| Formula | Space group | Functional | Result |
|---|---|---|---|
| CaF₂ | Fm-3m | GGA-PBE | unit cell volume (12 atoms) 167.8 Å³; volume per atom 13.98 Å³ |
| Mn₂CoPt₂Fe₃ | Amm2 | r²SCAN | unit cell volume (Z = 2) 213.3 Å³ |
| GeTiO₄ | F-43m | rigid-ion Morse (force field) | unit cell volume (24 atoms) 528.4 Å³ |
| Cd₃PbS₄ | Pm-3m | SCAN+rVV10 | unit cell volume (Z = 1) 172.3 Å³ |
| Co2Pt3 | I4/mmm | r²SCAN | unit cell volume (10 atoms) 137.5 Å³; volume per atom 13.75 Å³ |
| Hg₆S₅Te | P3m1 | revPBE | unit cell volume (Z = 1) 351.3 Å³ |
| KBr3 | R-3m | PET-MAD-S 1.6+D3(BJ) (machine-learned potential) | unit cell volume (hexagonal axes, 12 atoms) 535.9 Å³ |
| VPt3 | Pmmn | GGA-PBEsol | unit cell volume (8 atoms) 114.9 Å³; volume per atom 14.37 Å³ |
| CaCuO₂ | P4/mmm | r2SCAN+U | unit cell volume (Z = 1) 46.72 Å³ |
| RuSi | Fm-3m | PET-OMat-S (machine-learned potential) | unit cell volume (Z = 4) 116.8 Å³ |
| ScNbC₂ | P4/mmm | GGA-PBEsol | unit cell volume 45.49 Å³; number of formula units Z 1; volume per atom 11.37 Å³ |
| HfIn | P4/nmm | GGA-PBEsol | unit cell volume (4 atoms) 88.13 Å³ |
| L12 LaPd₃ | - | DFT-LDA | unit cell volume 69.83 Å³; number of formula units Z 1 |
| Pt | Fm-3m | r2SCAN+rVV10 | unit cell volume 60.88 Å³; number of atoms in the cell 4; volume per atom 15.22 Å³ |
| KCuTiS3 | Cmcm | GGA-PBE | unit cell volume 493.4 Å³; number of atoms in the cell 24 |
| Ta3Nb3C2N | P3 | r²SCAN | unit cell volume 123.6 Å³; number of formula units Z 1; volume per atom 13.74 Å³ |
| TiVO₄(NO₃) | Imm2 | r2SCAN+rVV10 | unit cell volume (Z = 2) 261.6 Å³ |
| MgCdZn₂Te₄ | Pm | GGA-PBEsol | unit cell volume 246.3 Å³; number of atoms in the cell 8 |
| Pd4GeSi | P4/mmm | GGA-PBEsol | unit cell volume (6 atoms) 93.74 Å³; volume per atom 15.62 Å³ |
| HgCdSeTe | P3m1 | Stillinger-Weber (force field) | unit cell volume (4 atoms) 122.7 Å³; volume per atom 30.66 Å³ |
| Nb₄Ni₃Pt | Fmm2 | r²SCAN | unit cell volume 470.3 Å³; number of atoms in the cell 32 |
| AlB₃N₃P | Pmm2 | r2SCAN+D3(BJ) | unit cell volume (8 atoms) 90.91 Å³; volume per atom 11.36 Å³ |
| In2AlP3 | Imm2 | r²SCAN | unit cell volume 286.1 Å³; number of formula units Z 2 |
| Ti | Fm-3m | revTPSS | unit cell volume 67.71 Å³; number of atoms in the cell 4; volume per atom 16.93 Å³ |